Simulation summary

Formula; Symmetry; Case; Functional; Remark; Result
RbGeF5; P4/mmm; -; r²SCAN; -; average volume per atom 17 Å³/atom
Rb3MnH5; I4/mcm; -; r²SCAN; -; separation of the two highest valence bands in the VBM spin channel 0.12 eV
Sr₃Pt₄Sn₄; I4̄3m; -; r²SCAN; -; "C_abs/V of a small sphere in water (400–700 nm) 25 μm²/μm³; C_abs/V of a small sphere in water (700–1350 nm) 4.9 μm²/μm³"
SrPb₂Br₆·5H₂O; C2/c; -; r²SCAN; -; bulk modulus K 22 GPa
Ca5As4; Cmce; -; r2SCAN+rVV10; -; "energy above the convex hull 0.0 meV/atom; cohesive energy (E_coh) 3.96 eV atom⁻¹; volumetric mass density 3.69 g cm⁻³"
Bi₂MgTe₄; R3̄m; -; r2SCAN + SOC; The undoped crystal's own electrons and holes change the coefficient by 10 μV/K or more up to 10¹⁹ per cm³ at 600 K and up to 10²⁰ at 900 K, and the second set's often at heavier doping and lower temperature too. Those values, of which some even have their sign reversed, hang on the gap, and on giving electrons and holes the same relaxation time. r2SCAN usually makes a gap too narrow. HSE06 gives these bands a gap of 0.32 eV; "σ/τ (undoped, 300 K) 0.0096 ×10¹⁸ per Ω m s; σ/τ (undoped, 600 K) 0.25 ×10¹⁸ per Ω m s; σ/τ (undoped, 900 K) 0.95 ×10¹⁸ per Ω m s"
LiPdGa2; Fm-3m; -; r²SCAN; -; "wavelength of the dip in R(λ) 600 nm; reflectivity at the dip wavelength 50 %"
Cs4RhO4; I4/m; (100) surface, 12.9 Å film; GGA-PBEsol; not the ground state; CBM depth below vacuum 1.5 eV
single-layer h-BN/Ni(100); -; -; r2SCAN+rVV10; -; "unrelaxed separation energy per unit area 0.680 J/m^2; vertical separation dz at the interface 2.623 Å; contact work function 5.090 eV; E_vac(with sheet) − E_vac(without sheet) -1.550 eV"
C₁₁H₁₁ClN₂O₆S; P1̄; -; r2SCAN+rVV10; -; "energy above the convex hull 489 meV/atom; cohesive energy (E_coh) 4.60 eV atom⁻¹; volumetric mass density 1.79 g cm⁻³"
PrCuSn; P6₃/mmc; -; r2SCAN + SOC; The undoped crystal's own electrons and holes change the coefficient by 10 μV/K or more up to 10²¹ per cm³ at 300 K, up to 10²¹ at 600 K and up to 10²¹ at 900 K, and the second set's often at heavier doping and lower temperature too. Those values, of which some even have their sign reversed, hang on the overlap, and on giving electrons and holes the same relaxation time. r2SCAN can close a real gap. In the DFT code and without spin-orbit coupling, HSE06 gives these bands no gap; "thermoelectric power of the undoped crystal parallel to the a axis at 300 K -8 μV K⁻¹; thermoelectric power of the undoped crystal parallel to the a axis at 600 K -17 μV K⁻¹; thermoelectric power of the undoped crystal parallel to the a axis at 900 K -22 μV K⁻¹; undoped c-axis Seebeck coefficient at 300 K 10 μV K⁻¹; undoped c-axis Seebeck coefficient at 600 K 2 μV K⁻¹; undoped c-axis Seebeck coefficient at 900 K -16 μV K⁻¹"
orthorhombic CsPbBr₃; -; -; r2SCAN+rVV10; -; "Vzz(Cs) 3.70 ×10²¹ V/m²; asymmetry parameter η of the Cs EFG tensor 0.86; absolute value of the nuclear quadrupole coupling constant of cesium 0.307 MHz; frequency of the uppermost Cs NQR line 0.061 MHz; Vzz(Pb) -11.1 ×10²¹ V/m²; asymmetry parameter η of the Pb EFG tensor 0.74"